Computed values

Compound	Space group	System	Functional	Remark	Result
Cs2Al2O(AsO4)2	P-1	at 300 K	DFT-r2SCAN	-	phonon frequency below which 90% of the heat is carried 377 cm^-1
Pb2Mg3SnS6	P3m1	-	DFT-PBEsol	doubtful	c lattice constant 19.51 Å
Ba3Si2As4	C2/c	-	an optimally tuned hybrid with spin-orbit coupling	-	calculated bandgap 1.54 eV
Rb2CdSe2O6	R-3m	-	DFT-r2SCAN	-	NN Se–O separation 1.70 Å; NN Cd–O separation 2.33 Å; NN Rb–O separation 2.97 Å
SnCa2O2S2	C2/m	(111)-oriented surface, top layer O, then S	DFT-r2SCAN	-	out-of-plane displacement of outer oxygen atoms (positive away from the slab centre) -0.09 Å
rock-salt RbCl	Fm-3m	electrons	HSE06+SOC	-	S at carrier concentration 1e+18 cm⁻³ and T = 300 K -383 μV/K; S at carrier concentration 1e+19 cm⁻³ and T = 300 K -194 μV/K; S at carrier concentration 1e+20 cm⁻³ and T = 300 K -59 μV/K
ZnPd5Se	P4/mmm	(001)-oriented surface	DFT-r2SCAN	-	hydrogen adsorption energy calculated with the r²SCAN functional -0.74 eV; ΔE_CO* (r2SCAN) -1.88 eV; r2SCAN adsorption energy of H relative to that of CO 1.14 eV
RhZrY	Pmmn	-	DFT-r2SCAN	-	CIELAB lightness 76; CIE a* 6; yellowness (b*) 1; CIELAB chroma 6
InTa3	P4/mmm	-	DFT-HSE06	-	calculated bandgap 0.00 eV
Bi2ZnMg2	Ibam	calculated at 300 K	r2SCAN+rVV10	metallic, and in good metals electrons carry most of the heat; the lattice part leaves out scattering by electrons, so may be too high	lattice thermal conductivity κ_L in the a direction 1.2 W m⁻¹ K⁻¹; κ_L along b 0.78 W m⁻¹ K⁻¹; phonon thermal conductivity parallel to c 1.3 W m⁻¹ K⁻¹
In8As	I4/mmm	-	DFT-r2SCAN	-	principal EFG component V_zz at the As site 4.30 ×10²¹ V/m²; EFG asymmetry parameter η at the As site 0.00; absolute value of eQV_zz/h at the arsenic nucleus 32.4 MHz; max. NQR freq. (As) 16.2 MHz
AlNi3Y4	Pmm2	(010)-oriented surface, top layer Y2NiAl, then Y2Ni2 and, on the other side, top layer Y2Ni2, then Y2NiAl	DFT-r2SCAN	-	surface energy averaged over both terminations 1.30 J m⁻²; average isotropic surface stress (positive = tensile) 0.7 N/m
Pb3Sn5O12	P1	-	DFT (LDA)	-	CBM effective mass 1.16 m_e
P63/mmc Pm(0001) on Im-3m Nb(110)	-	-	r2SCAN+rVV10	-	ideal work of separation (W_sep) 2.83 J m⁻²; minimum interfacial distance 2.92 Å; V_CPD -1.36 eV
1T-hafnium diselenide	-	native Hf interstitial, at the defect's most favorable μ limit	r2SCAN+rVV10 with HSE06 band edges	-	formation energy at the VBM for charge state +4 -2.88 eV; formation energy at the VBM for charge state +3 -2.19 eV
Nb3SI3Cl4	P3m1	-	r2SCAN+rVV10 shifted to the HSE06 gap	-	long-wavelength refractive index 2.75; optical permittivity ε_opt 7.58; real part of the complex refractive index at 589 nm 2.79; birefringence Δn at long wavelengths 0.562; 589 nm birefringence 0.047; direct absorption onset at α = 1 μm⁻¹ 1.66 eV
ZrHf2C3	Pnma	-	DFT-r2SCAN	-	mean Hf Bader volume 11.2 Å³; mean Zr Bader volume 11.2 Å³; mean C Bader volume 14.1 Å³
Os2CaO6	P-31m	-	DFT-r2SCAN	-	NN Os–O separation 1.96 Å; NN Ca–O separation 2.39 Å
AlRh3Pu2	R-3m	-	DFT-r2SCAN	-	principal EFG component V_zz at the Rh site 13.6 ×10²¹ V/m²; EFG asymmetry parameter η at the Rh site 0.73; principal EFG component V_zz at the Al site -2.73 ×10²¹ V/m²; EFG asymmetry parameter η at the Al site 0.09; absolute value of eQV_zz/h at the aluminum nucleus 9.67 MHz; max. NQR freq. (Al) 2.90 MHz
BaAs2O6	C2/c	(110) surface, ending in O over Ba, from the bulk band edges	DFT-HSE06	-	surface electron affinity (EA) 2.31 eV
MgBa2Sb2	Cmc21	-	DFT (LDA)	doubtful: it includes the strain energy of another functional's geometry	E_f -0.97 eV per atom
InGaPSb	P3m1	Si substituting for P, 25% Si	DFT (LDA)	-	electronic DOS in a window of about ±0.4 eV centered on the Fermi energy 0.160 states/eV per atom
Nb4O5	P42/nmc	interstitial Cu	DFT-r2SCAN	-	effective volume of one added copper atom 7.7 Å³; net cell magnetic moment change ΔM for one added Cu atom 0.00 μ_B
SnY3Te2	Immm	-	r2SCAN+rVV10	-	elastic stiffness constant C11 109 GPa; elastic stiffness constant C12 16.6 GPa; elastic stiffness constant C13 59.4 GPa; elastic stiffness constant C22 166 GPa; elastic stiffness constant C23 16.9 GPa; elastic stiffness constant C33 106 GPa
YMgNi2	Amm2	-	DFT-r2SCAN	-	worst-axis ρ_0λ 31.0 ×10⁻¹⁶ Ω m²
Fe3Mn3Te2O16	P1	-	r2SCAN+U	-	magnetisation μ_0M 0.38 T
hexagonal thulium trihydride	P-3c1	-	r2SCAN+SOC	The undoped crystal's own electrons and holes change the coefficient by 10 μV/K or more up to 10¹⁹ per cm³ at 300 K, up to 10²⁰ at 600 K and up to 10²⁰ at 900 K, and the second set's often at heavier doping and lower temperature too. Those values hang on the gap, and on giving electrons and holes the same relaxation time. r2SCAN can close a real gap. In the DFT code and without spin-orbit coupling, HSE06 gives these bands a gap of 0.12 eV	intrinsic a-axis thermopower at 300 K 0 μV/K; intrinsic a-axis thermopower at 600 K 1 μV/K; intrinsic a-axis thermopower at 900 K 3 μV/K; thermopower S (undoped, c direction, 300 K) 12 μV/K; thermopower S (undoped, c direction, 600 K) 19 μV/K; thermopower S (undoped, c direction, 900 K) 22 μV/K
indium monosulfide	R-3m	-	r2SCAN+rVV10	-	rms atomic displacement of indium per Cartesian direction at 298 K 0.118 Å; rms atomic displacement of sulfur per Cartesian direction at 298 K 0.115 Å
AuYTe2	Amm2	-	HSE06+SOC	-	intrinsic conductivity per unit relaxation time (σ/τ) at T = 300 K 500 ×10¹⁸ per Ω m s; intrinsic conductivity per unit relaxation time (σ/τ) at T = 600 K 500 ×10¹⁸ per Ω m s; intrinsic conductivity per unit relaxation time (σ/τ) at T = 900 K 500 ×10¹⁸ per Ω m s
IrNiZr	P63/mmc	-	DFT-r2SCAN	-	root mean square Fermi velocity 4.61 10⁵ m/s; plasma frequency along the a axis 4.15 eV; ħω_p,b 4.15 eV; plasma frequency ω_p along c 4.90 eV
Rb4CaPu3O12	Im-3m	-	r2SCAN+U	-	energy above the convex hull 0.0 meV/atom; volumetric mass density 6.78 g/cm^3
Co2PtAl4	Imm2	-	DFT-PBEsol	-	electronic DOS in a window of about ±0.2 eV centered on the Fermi energy 0.490 states/eV per atom